DFT-r2SCAN gives tetragonal Sc-Ga-Al compound ScGa<sub>6</sub>Al (space group P4/mmm) a width of hyperbolic range of 0.00 eV and a mean interband ε2 from 800 to 2500 nm of 101. DFT-r2SCAN predicts that tetragonal Y-Mg-Cu compound Y<sub>4</sub>MgCu<sub>5</sub> (space group P4/mmm) has a width of hyperbolic range of 0.00 eV and a mean interband ε2 from 800 to 2500 nm of 33. DFT-r2SCAN gives Y2Pd4GaSn3 (space group P-4m2) a width of hyperbolic range of 0.00 eV and a mean interband ε2 from 800 to 2500 nm of 29. DFT-r2SCAN gives orthorhombic Y-Au-Ga compound Y<sub>2</sub>AuGa (space group Amm2) a width of hyperbolic range of 0.28 eV and a mean interband ε2 from 800 to 2500 nm of 32. DFT-r2SCAN predicts that monoclinic Nb-Mo-Rh compound Nb<sub>4</sub>MoRh (space group P2/m) has a width of hyperbolic range of 0.00 eV and a mean interband ε2 from 800 to 2500 nm of 73. DFT-r2SCAN predicts that tetragonal Sc-Mg-Ag compound ScMg<sub>3</sub>Ag<sub>4</sub> (space group P4/mmm) has a width of hyperbolic range of 0.00 eV and a mean interband ε2 from 800 to 2500 nm of 34. r2SCAN+rVV10 gives La6As3P2Se (space group C2/m) a width of hyperbolic range of 0.00 eV and a mean interband ε2 from 800 to 2500 nm of 0.95. DFT-r2SCAN gives tetragonal LaCu<sub>4</sub>As<sub>3</sub> (lanthanum copper arsenide) (space group P4/mmm) a width of hyperbolic range of 0.00 eV and a mean interband ε2 from 800 to 2500 nm of 26. DFT-r2SCAN predicts that trigonal Ni-Cu-Zn compound NiCu<sub>2</sub>Zn<sub>6</sub> (space group P-3m1) has a width of hyperbolic range of 0.00 eV and a mean interband ε2 from 800 to 2500 nm of 33. r2SCAN+rVV10 gives rhombohedral La<sub>8</sub>As<sub>3</sub>PSe<sub>4</sub> (space group R-3m) a width of hyperbolic range of 0.00 eV and a mean interband ε2 from 800 to 2500 nm of 1.0. DFT-r2SCAN predicts that orthorhombic Sr-Au-In compound SrAuIn<sub>2</sub> (space group Cmcm) has a width of hyperbolic range of 0.00 eV and a mean interband ε2 from 800 to 2500 nm of 34. DFT-r2SCAN predicts that tetragonal Y-Ti-Rh compound Y<sub>4</sub>TiRh<sub>5</sub> (space group P4/mmm) has a width of hyperbolic range of 0.00 eV and a mean interband ε2 from 800 to 2500 nm of 43.